Calculated properties

[MACE-MPA-0 (machine-learned potential)] NaAlTe2 [R-3m]: unit cell volume (hexagonal axes) = 325.8 Å³, number of formula units Z = 3, volume per atom = 27.15 Å³
[DFT (PBEsol)] galena (PbS) [Fm-3m, #225]: volume of the conventional unit cell (8 atoms) = 204.8 Å³